Simulation summary

Within r2SCAN+rVV10, the (001) face of SrNi₂Si (space group Pmmn) (spin polarisation off) is found to have a work function Φ of 2.2 eV.
Within DFT-r2SCAN, YVN₂ (space group P6₃/mmc) is found to have a V–N nearest-neighbor distance of 2.16 Å and an Y–N nearest-neighbor distance of 2.33 Å.
Within DFT-r2SCAN, BaNi2SbAs (space group I4mm) is found to have an interband ε_2 at 3 eV of 5.2 and an interband ε_2 at 5 eV of 6.4.
Within r2SCAN+rVV10, P63mc InN(0001)A on R-3m RbSmS2(0001) is found to have a work of separation of 0.39 J m⁻², a minimum interfacial distance of 2.76 Å and an interface dipole Δ of 2.34 eV.
AgAlSeS (space group Cc) was studied in DFT-r2SCAN, where its net magnetization equals 0.0 μB/atom.
Within DFT-PBEsol, YCu₂O₄ (space group I4₁/a) (+3% equibiaxial strain in (001), other strain components zero) (remark: doubtful: the average over energy may be far from the value at the Fermi level itself, and can even change the other way) is found to have a density of states within about 0.4 eV of the Fermi energy of 0.402 states/eV per atom.
CuAu-ordered GaAlN₂ (space group P4̄m2) (at 600 kelvin) was studied in DFT-r2SCAN, where its median MFP of heat-carrying phonons equals 100 nm, its median v_g of heat-carrying phonons equals 5.0 km/s and its thermal-conductivity-weighted median phonon lifetime equals 21 ps.
Within DFT-r2SCAN, LaRhGe (space group P21/c) is found to have a formation energy of -1.0 eV atom⁻¹.
Within DFT-r2SCAN, ScCo2AlC (space group Cmcm) is found to have a bare conduction-electron plasma energy E_p of 3.25 eV, a minimum Drude plasma frequency over polarization directions of 2.79 eV, a lowest plasmon excitation energy of 17.75 eV, an absorptance averaged over the solar spectrum in the opaque limit of 47 %, a light transmittance τ_v of a 10 nm layer of 25 % and a spectral extent of optical hyperbolicity of 0.00 eV.
Within HISS, Cs2GeF2Cl4 (space group I4/mmm) (at 4 GPa) is found to have a theoretical E_gap of 4.8 eV.
V5RuGe2 (space group P-4m2) (-2.4% uniaxial strain along [100], other dimensions held) was studied in v2-sregTM, where its density of states within about 0.2 eV of the Fermi energy equals 0.535 states/eV per atom.
Within DFT-r2SCAN, CrSn₂ (space group Fddd) (remark: metallic, and in good metals electrons carry most of the heat) is found to have a Pugh's ductility index (B/G) of 1.79, a longitudinal wave speed c_L of 3.64 km/s, a transverse elastic wave velocity v_t of 2.06 km/s, an average sound speed v_avg of 2.29 km/s, a Debye temp. of 245 K and a minimum lattice thermal conductivity of 0.56 W/m-K.
Mg₃₂TeSe₂₅S₆ (space group P6̄m2) was studied in DFT-r2SCAN, where its incompressibility equals 67 GPa.
Within DFT-r2SCAN, chromic sulfide (Cr₂S₃) (space group P3̄) is found to have an electron band mass of 0.80 mₑ.
Li₂BaGeTe₄ (space group I4̄2m) was studied in DFT-HSE06, where its theoretical minimum vertical gap between the valence and conduction bands equals 0.87 eV, its theoretical E_gap with SO coupling equals 0.88 eV and its theoretical spin-orbit-corrected direct band-gap energy equals 0.88 eV.
A Ca-site vacancy in Sr₂CaO₃ (space group P3̄m1) (under the most favorable growth conditions for the defect) was studied in r2SCAN with HSE06 band edges, where its energy of defect formation with the Fermi level at the gap centre equals 0.83 eV.
Ca5GeBr12 (space group C2/m) (at 300 K) was studied in r2SCAN+rVV10, where its median phonon group velocity (heat-carrying modes, minimum-κ direction) equals 1.1 km/s and its κ-weighted median phonon lifetime for transport along the least conductive direction equals 20 ps.
MgMnP2O7 (space group C2) was studied in DFT-HSE06, where its largest sphere-integrated Mn moment magnitude equals 4.25 Bohr magnetons.
Within r2SCAN+rVV10 shifted to the HSE06 gap, FeC₆N₂H₄Br₂ (space group Pmc2₁) is found to have a theoretical absorption onset relative to the band gap of 0.07 eV, a photon energy hν at the 10 per micron onset of direct absorption of 2.44 eV, a direct absorption coefficient at 589 nm of 0.00 per μm and an ideal solar conversion efficiency of a 0.5 micron thick PV cell without phonon-assisted absorption of 14.0 %.
Within r2SCAN+rVV10, BaIrSb₂ (space group Cmcm) is found to have a number of 5p electrons per antimony atom in filled states of 3.7 and a normalized first moment of the occupied Sb 5p projected density of states about E_F of -3.29 eV.
Within DFT-r2SCAN, K₂Ag₂NpS₄ (space group C2/m) is found to have an Ag–S nearest-neighbor distance of 2.51 Å, a Np–S nearest-neighbor distance of 2.73 Å and a K–S nearest-neighbor distance of 3.26 Å.
P63/mmc Cr2AlC(0001) on Pmc21 ScAlN2(100) [wurtzite (11-20)] was studied in r2SCAN+rVV10 (remark: this method failed a lab check: work of separation), where its work of separation equals 3.11 J m⁻².
Within DFT-r2SCAN, GdCu₂ScO₂Se₂ (space group P4mm) is found to have a theoretical minimum vertical gap between the valence and conduction bands of 1.32 eV.
Within r2SCAN+rVV10, AuF (space group P21/m) (remark: may be too low, without LO-TO splitting) is found to have a largest phonon frequency in the Brillouin zone of 428 cm^-1.
Within DFT-HSE06, ZnScInTe₃ (space group P2₁/m) is found to have a theoretical minimum vertical gap between the valence and conduction bands of 1.35 eV, a theoretical E_gap with SO coupling of 0.76 eV and a theoretical spin-orbit-corrected direct band-gap energy of 1.27 eV.
Zr on Sc's site in Sr3Sc2O6 (space group I4/mmm) was studied in DFT-HSE06 (remark: further charges may be stable), where its transition level ε(+/0) measured from the VBM equals 3.63 eV and its transition level ε(+/0) measured down from the CBM equals 0.42 eV.
Within DFT-r2SCAN, Y₄RhGa₃ (space group Pmm2) is found to have a mean net atomic charge of Y from Bader analysis of 1.56 e, a mean net atomic charge of Rh from Bader analysis of -1.96 e and a mean net atomic charge of Ga from Bader analysis of -1.43 e.
Within DFT-r2SCAN, SrAu₆Al (space group R3̄m) is found to have an absorption cross section per unit volume of a small sphere in water from 400 to 700 nm of 21 μm²/μm³ and an absorption cross section per unit volume of a small sphere in water from 700 to 1350 nm of 4.6 μm²/μm³.
Within r2SCAN shifted to the HSE06 gap, Ca₅V₃O₁₃ (space group P6₃/m) is found to have a zero-frequency electronic refractive index of 1.88, a high-frequency dielectric constant of 3.52, a RI at 589 nm of 1.92, a long-wavelength birefringence of 0.022, a birefringence value (Δn) at λ = 589 nm of 0.027 and a reciprocal dispersive power of 32.
Within MACE-MPA-0 (machine-learned potential), PdNi₂Zn (space group P4/mmm) is found to have a formation energy of -0.2 eV atom⁻¹.
Within vdW-DF2, a neutral Zn-site vacancy (site 3 of 4) in Sr₃Zn₁₁ (space group C2/m) (28 atoms/cell) is found to have a density of states within about 0.4 eV of the Fermi energy of 0.459 states/eV per atom.
C₂₄H₂₄N₂O₂ (space group P1̄) was studied in r2SCAN+rVV10, where its hull distance equals 193 meV per atom, its cohesive energy of the solid equals 5.01 eV atom⁻¹ and its ρ_calc equals 1.33 g/cm³.